K2Sc2SnS6 (C2/m), at 600 K
functional: r²SCAN+rVV10
100 × F_cubic/F_harmonic at classical thermal displacements: 28
percentage contribution of four-phonon processes to the scattering of heat-carrying phonons: 10
Wigner coherence term as a percentage of total κL: 22

hexagonal Sm3WO6(BO3) (P63, #173)
functional: r²SCAN+rVV10
elastic shear modulus: 65 GPa
modulus of elasticity in tension: 169 GPa

orthorhombic GdTiO3
functional: PBEsol
remark: doubtful
density of states within about 0.4 eV of the Fermi energy: 0.552 states/eV per atom
spin polarisation in the vicinity of the Fermi level: -72.01 %
maximum atom-resolved spin moment: 6.702 Bohr magnetons

quartz (SiO2) (P3221, #154), (Al_{Si}–Hf_{Si}) defect complex
functional: r2SCAN
remark: the host may rearrange around Al_Si–Hf_Si(+1)
complex binding energy (isolated defects minus complex) for Al_{Si}^{+1} + Hf_{Si}^{0} -> (Al_{Si}-Hf_{Si})^{+1}: -0.18 eV

monoclinic Sr6As3P (Cm, #8)
functional: PBEsol
volume: 31.0 Å3/atom

tetragonal Sr3SiO5 (I4/mcm, #140), valence-band holes
functional: r²SCAN+SOC
Seebeck coefficient (1e+18 cm⁻³ doping, 300 K): 778 μV K⁻¹
Seebeck coefficient (1e+19 cm⁻³ doping, 300 K): 579 μV K⁻¹
Seebeck coefficient (1e+20 cm⁻³ doping, 300 K): 382 μV K⁻¹
Seebeck coefficient (1e+21 cm⁻³ doping, 300 K): 187 μV K⁻¹

tetragonal CoPtCu (P4/nmm, #129)
functional: r2SCAN
mean atoms-in-molecules (AIM) charge on Co: 0.30 e
mean atoms-in-molecules (AIM) charge on Pt: -0.49 e
mean atoms-in-molecules (AIM) charge on Cu: 0.20 e

orthorhombic Pd3PtAu2 (Cmmm, #65)
functional: r2SCAN
elastic tensor component C44: 84.3 GPa
elastic tensor component C55: 76.1 GPa
elastic tensor component C66: 47.5 GPa

Hg2CuTi-type Mn2NiAl
functional: r2SCAN
imaginary part of the dielectric constant due to interband transitions at 3 eV: 18
imaginary part of the dielectric constant due to interband transitions at 5 eV: 7.9

monoclinic Li2Sb(CO3)(PO4) (P21/m, #11)
functional: HSE06
theoretical Eg: 5.51 eV

(0001)-oriented rhombohedral Rb3Au3Sb2 surface (R-3m, #166), terminated by a half-occupied layer of Rb over Sb
functional: r²SCAN+rVV10
shift of the outer Rb atoms toward the vacuum, relative to the slab midplane: -0.85 Å

monoclinic LaZrFe2Ge2C (Cm, #8)
functional: r2SCAN
maximum local spin magnetic moment μ_spin within a sphere: 2.43 Bohr magnetons

orthorhombic RbYBeTe3 (Cmcm, #63)
functional: r²SCAN+rVV10
E_hull: 40 meV/atom
energy of cohesion: 3.98 eV atom⁻¹
ρ: 4.77 g/cm^3
ΔEf with SOC: -1.211 eV atom⁻¹

tetragonal Ti6Ga2C (P4/mmm, #123)
functional: r2SCAN
CIELAB a* − b*: -3.4

tetragonal LaW2Al4 (I4/mmm, #139)
functional: MACE-MPA-0 (machine-learned potential)
volume: 18.1 Å3/atom

rhombohedral Ca3Pd7Zn2 (R-3m, #166)
functional: r2SCAN
ħω_p (intraband, unscreened): 3.42 eV
first (lowest) plasmon energy: 8.13 eV
negative of the ratio of the real to the imaginary part of the permittivity at 633 nm: 0.46
fraction of incident sunlight absorbed by an opaque specimen: 39 %
luminous transmittance of a 10 nm thick film: 28 %
hyperbolic spectral bandwidth Δ(ħω): 0.00 eV